{"compound": "Y2GeCl2", "space_group": "P-3m1, No. 164", "system": "nanosheet, number of layers: 2", "method": "rVV10", "cleavage energy E_cl [J/m²]": 0.28}
{"compound": "NbMoS4", "space_group": "Pmmn, No. 59", "system": "nanosheet, number of layers: 1", "method": "r2SCAN+D3(BJ)", "cleavage energy E_cl [J/m²]": 0.47}
{"compound": "TaSe2", "space_group": "P-6m2, No. 187", "system": "nanosheet, number of layers: 2", "method": "rVV10", "cleavage energy E_cl [J/m²]": 0.48}
{"compound": "ZrSe2", "space_group": "R-3m, No. 166", "system": "nanosheet, number of layers: 2", "method": "HSE06+D3", "cleavage energy E_cl [J/m²]": 0.23}
{"compound": "Pb2CdI6", "space_group": "P-31m", "system": "sheet, 1 layer", "method": "HSE06+D3", "cleavage energy E_cl [J/m²]": 0.12}
{"compound": "YBr3", "space_group": "R-3, No. 148", "system": "nanosheet, number of layers: 1", "method": "rVV10", "cleavage energy E_cl [J/m²]": 0.22}
{"compound": "PtSSe", "space_group": "P-3m1, No. 164", "system": "nanosheet, number of layers: 2", "method": "optB88-vdW", "cleavage energy E_cl [J/m²]": 0.57}
{"compound": "Ti3VTe8", "space_group": "R-3m, No. 166", "system": "nanosheet, number of layers: 1", "method": "rVV10", "cleavage energy E_cl [J/m²]": 0.42}
{"compound": "ScTeI", "space_group": "P3m1, No. 156", "system": "nanosheet, number of layers: 2", "method": "r2SCAN+D3(BJ)", "cleavage energy E_cl [J/m²]": 0.31}
{"compound": "Cu2SnBr6", "space_group": "R-3, No. 148", "system": "nanosheet, number of layers: 4", "method": "r2SCAN+D3(BJ)", "cleavage energy E_cl [J/m²]": 0.27}
{"compound": "Sn3Ge2Se10", "space_group": "C2/m", "system": "sheet, 1 layer", "method": "rVV10", "cleavage energy E_cl [J/m²]": 0.40}
{"compound": "Sn3ZnO4", "space_group": "Amm2, No. 38", "system": "nanosheet, number of layers: 3", "method": "rVV10", "cleavage energy E_cl [J/m²]": 0.47}
{"compound": "Cd2SnBr6", "space_group": "C2/m, No. 12", "system": "nanosheet, number of layers: 1", "method": "HSE06+D3", "cleavage energy E_cl [J/m²]": 0.13}
{"compound": "WSTe", "space_group": "R3m, No. 160", "system": "nanosheet, number of layers: 4", "method": "HSE06+D3", "cleavage energy E_cl [J/m²]": 0.38}
{"compound": "ZrGeSSe3", "space_group": "Cmc2_1, No. 36", "system": "nanosheet, number of layers: 1", "method": "r2SCAN+D3(BJ)", "cleavage energy E_cl [J/m²]": 0.39}
{"compound": "MnTe2", "space_group": "P-3m1, No. 164", "system": "nanosheet, number of layers: 3", "method": "rVV10", "cleavage energy E_cl [J/m²]": 0.54}
{"compound": "SnSb3Te6", "space_group": "Cm, No. 8", "system": "nanosheet, number of layers: 2", "method": "rVV10", "cleavage energy E_cl [J/m²]": 0.48}
{"compound": "IrNiSe4", "space_group": "C2/m", "system": "sheet, 2 layers", "method": "rVV10", "cleavage energy E_cl [J/m²]": 0.78}
{"compound": "WMoS2Se2", "space_group": "P2/m", "system": "sheet, 2 layers", "method": "r2SCAN+D3(BJ)", "cleavage energy E_cl [J/m²]": 0.49}
{"compound": "HfTiSe4", "space_group": "C2/m", "system": "sheet, 2 layers", "method": "optPBE-vdW", "cleavage energy E_cl [J/m²]": 0.34}
{"compound": "HfSe2", "space_group": "R-3m", "system": "sheet, 2 layers", "method": "PET-OMAD-S+D3(BJ) (machine-learned potential)", "cleavage energy E_cl [J/m²]": 0.67}
{"compound": "Pd3V2S8", "space_group": "P-3m1, No. 164", "system": "nanosheet, number of layers: 2", "method": "rVV10", "cleavage energy E_cl [J/m²]": 0.47}
{"compound": "HgHI", "space_group": "P1", "system": "sheet, 2 layers", "method": "r2SCAN+D3(BJ)", "cleavage energy E_cl [J/m²]": 0.09}
{"compound": "SnGeSe4", "space_group": "P2_1/m, No. 11", "system": "nanosheet, number of layers: 1", "method": "r2SCAN+D3(BJ)", "cleavage energy E_cl [J/m²]": 0.30}